Computed values

r2SCAN meta-GGA gives the 121Sb Mössbauer spectrum of Ba2Pd6SiSb (R-3m) an isomer shift against InSb (Sb) of 2.67 mm/s, a quadrupole coupling (Sb) of -1.96 mm/s, a field gradient Vzz (Sb) of 4.47 ×10²¹ V/m² and a field gradient's asymmetry (Sb) of 0.00. r2SCAN+rVV10 predicts that the 121Sb Mössbauer effect in monoclinic AsBaSb2 (C2/m) has an isomer shift against InSb (Sb) of -0.95 mm/s, a quadrupole coupling (Sb) of 19.86 mm/s, a field gradient Vzz (Sb) of -45.3 ×10²¹ V/m² and a field gradient's asymmetry (Sb) of 0.44. r2SCAN meta-GGA predicts that the 121Sb Mössbauer effect in orthorhombic MnO8SbSn2 (Cmmm) has an isomer shift against InSb (Sb) of 8.48 mm/s, a quadrupole coupling (Sb) of 1.34 mm/s, a field gradient Vzz (Sb) of -3.05 ×10²¹ V/m² and a field gradient's asymmetry (Sb) of 0.09. r2SCAN meta-GGA gives the 121Sb Mössbauer spectrum of SrRh4Sb2 (P42/mnm) an isomer shift against InSb (Sb) of 2.06 mm/s, a quadrupole coupling (Sb) of -2.31 mm/s, a field gradient Vzz (Sb) of 5.27 ×10²¹ V/m² and a field gradient's asymmetry (Sb) of 0.67. r2SCAN meta-GGA predicts that the 121Sb Mössbauer effect in tetragonal CeOSbZn (P4/nmm) has an isomer shift against InSb (Sb) of 0.85 mm/s, a quadrupole coupling (Sb) of -1.54 mm/s, a field gradient Vzz (Sb) of 3.51 ×10²¹ V/m² and a field gradient's asymmetry (Sb) of 0.01. r2SCAN+rVV10 gives the 121Sb Mössbauer effect in triclinic F12MnSb2 (P-1) an isomer shift against InSb (Sb) of 9.64 mm/s, a quadrupole coupling (Sb) of -2.49 mm/s, a field gradient Vzz (Sb) of 5.68 ×10²¹ V/m² and a field gradient's asymmetry (Sb) of 0.24. r2SCAN meta-GGA gives the 121Sb Mössbauer effect in monoclinic Ba2NNi2Sb2 (C2/m) an isomer shift against InSb (Sb) of 0.71 mm/s, a quadrupole coupling (Sb) of 4.98 mm/s, a field gradient Vzz (Sb) of -11.3 ×10²¹ V/m² and a field gradient's asymmetry (Sb) of 0.79. r2SCAN meta-GGA predicts that the 121Sb Mössbauer effect in hexagonal Ni6SbZn (P-6m2) has an isomer shift against InSb (Sb) of 3.43 mm/s, a quadrupole coupling (Sb) of 1.06 mm/s, a field gradient Vzz (Sb) of -2.42 ×10²¹ V/m² and a field gradient's asymmetry (Sb) of 0.32. r2SCAN meta-GGA predicts that the 121Sb Mössbauer spectrum of Ti6RhSb2 (P-62m) has an isomer shift against InSb (Sb) of 2.09 mm/s, a quadrupole coupling (Sb) of -2.62 mm/s, a field gradient Vzz (Sb) of 5.98 ×10²¹ V/m² and a field gradient's asymmetry (Sb) of 0.00. r2SCAN meta-GGA gives the 121Sb Mössbauer effect in rhombohedral Ba3NaO6Sb (R-3c) an isomer shift against InSb (Sb) of 7.44 mm/s, a quadrupole coupling (Sb) of 0.25 mm/s, a field gradient Vzz (Sb) of -0.57 ×10²¹ V/m² and a field gradient's asymmetry (Sb) of 0.00. r2SCAN meta-GGA predicts that the 121Sb Mössbauer effect in tetragonal Heusler FeRh2Sb has an isomer shift against InSb (Sb) of 3.41 mm/s, a quadrupole coupling (Sb) of 1.24 mm/s, a field gradient Vzz (Sb) of -2.82 ×10²¹ V/m² and a field gradient's asymmetry (Sb) of 0.00. r2SCAN meta-GGA gives the 121Sb Mössbauer spectrum of Ni7AlSb2P2 (I4/mmm) an isomer shift against InSb (Sb) of -0.66 mm/s, a quadrupole coupling (Sb) of -2.21 mm/s, a field gradient Vzz (Sb) of 5.03 ×10²¹ V/m² and a field gradient's asymmetry (Sb) of 0.00. r2SCAN meta-GGA predicts that the 121Sb Mössbauer effect in monoclinic FeSbTi2 (P21/m) has an isomer shift against InSb (Sb) of 2.39 mm/s, a quadrupole coupling (Sb) of -4.13 mm/s, a field gradient Vzz (Sb) of 9.43 ×10²¹ V/m² and a field gradient's asymmetry (Sb) of 0.15. r2SCAN+rVV10 gives the 121Sb Mössbauer effect in tetragonal ordered Ga0.5Al0.5Sb (P-4m2) an isomer shift against InSb (Sb) of 1.11 mm/s, a quadrupole coupling (Sb) of 2.87 mm/s, a field gradient Vzz (Sb) of -6.55 ×10²¹ V/m² and a field gradient's asymmetry (Sb) of 0.95. r2SCAN meta-GGA gives the 121Sb Mössbauer effect in hexagonal InN2SbTi4 (P-6m2) an isomer shift against InSb (Sb) of 0.33 mm/s, a quadrupole coupling (Sb) of 8.78 mm/s, a field gradient Vzz (Sb) of -20.0 ×10²¹ V/m² and a field gradient's asymmetry (Sb) of 0.00. r2SCAN meta-GGA predicts that the 121Sb Mössbauer effect in orthorhombic RhSbY (Pnma) has an isomer shift against InSb (Sb) of 2.34 mm/s, a quadrupole coupling (Sb) of -3.48 mm/s, a field gradient Vzz (Sb) of 7.93 ×10²¹ V/m² and a field gradient's asymmetry (Sb) of 0.18. r2SCAN meta-GGA predicts that the 121Sb Mössbauer effect in tetragonal SbSi2Y5 (I4/mcm) has an isomer shift against InSb (Sb) of 1.76 mm/s, a quadrupole coupling (Sb) of -1.18 mm/s, a field gradient Vzz (Sb) of 2.68 ×10²¹ V/m² and a field gradient's asymmetry (Sb) of 0.00.